{"compound": "sinoite (disilicon dinitride oxide)", "system": "vacancy–hydrogen defect pair (V_Si–H_i)", "method": "HSE06 hybrid DFT", "remark": "the host may rearrange around v_Si–H_i(+1)", "net spin moment (charge +1) [μB]": 0}
{"compound": "K3NaO6Pu2", "space_group": "No. 12", "method": "r2SCAN meta-GGA", "nearest neighbours (Pu–O) [Å]": 2.25, "nearest neighbours (Na–O) [Å]": 2.49, "nearest neighbours (K–O) [Å]": 2.64}
{"compound": "AgSe8Sn4", "space_group": "No. 166", "method": "r2SCAN+rVV10", "reflectance (450 nm) [%]": 33, "reflectance (550 nm) [%]": 31, "reflectance (633 nm) [%]": 29, "reflectance (650 nm) [%]": 29}
{"compound": "dihafnium silicide", "space_group": "No. 140", "method": "OFR2", "calculated band gap [eV]": 0.00}